Calculated properties

Calculations on CSe2 (space group Cmce) (at 3 GPa) with PET-OMAD-S+D3(BJ) (machine-learned potential) (remark: doubtful: it relaxed to a cell whose proportions differ from the given one's by over 8%; without LO-TO splitting) yield a maximum zone-center phonon frequency (no LO-TO splitting) of 1263 cm-1. With r2SCAN, we obtain for Nb2CuCS2 (space group P3m1) (-1% biaxial strain in the (11-20) plane) (remark: without LO-TO splitting) a maximum zone-center phonon frequency (no LO-TO splitting) of 629 cm-1. With PET-OMAD-S (machine-learned potential), we obtain for GaAsAl4N2P4 (space group Cm) (remark: without LO-TO splitting) a maximum zone-center phonon frequency (no LO-TO splitting) of 790 cm-1. Calculations on ZnInAlS4 (space group No. 82) with HSE06 (remark: without LO-TO splitting) yield a maximum zone-center phonon frequency (no LO-TO splitting) of 449 cm-1. Calculations on C24H22N2O4 (space group No. 2) with r²SCAN+D3(BJ) (remark: without LO-TO splitting) yield a maximum zone-center phonon frequency (no LO-TO splitting) of 3237 cm-1. Calculations on BiFeSe (space group Pbca) with r2SCAN (remark: without LO-TO splitting) yield a maximum zone-center phonon frequency (no LO-TO splitting) of 202 cm-1. Calculations on Zr2S (space group No. 194) with r2SCAN (remark: without LO-TO splitting) yield a maximum zone-center phonon frequency (no LO-TO splitting) of 318 cm-1. Calculations on Ca3(BO3)2 (space group No. 2) with r2SCAN (remark: has imaginary modes; without LO-TO splitting) yield a maximum zone-center phonon frequency (no LO-TO splitting) of 1303 cm-1. With SOGGA, we obtain for RuRhPtAl (space group No. 216) (remark: without LO-TO splitting) a maximum zone-center phonon frequency (no LO-TO splitting) of 276 cm-1. With r2SCAN, we obtain for MoAu2Cu (space group P4/mmm) (remark: without LO-TO splitting) a maximum zone-center phonon frequency (no LO-TO splitting) of 195 cm-1. With r2SCAN, we obtain for Zr4GeSi (space group No. 97) (under biaxial strain of -4.5% in the (100) plane, other dimensions fixed) (remark: without LO-TO splitting) a maximum zone-center phonon frequency (no LO-TO splitting) of 368 cm-1. Calculations on cubic TiAl3 (uniaxial [110] strain of -1%) with EAM (force field) (remark: without LO-TO splitting) yield a maximum zone-center phonon frequency (no LO-TO splitting) of 401 cm-1.